Computed values

When Na₃H₂At [I4/mmm, no. 139] (under biaxial strain of +2% in the (001) plane, other dimensions fixed) is calculated with r²SCAN+rVV10, the theoretical E_g is 3.68 eV.